Simulation summary

## ThNpS3 [#62]
r2SCAN results
total magnetic moment per formula unit: 0.00 μB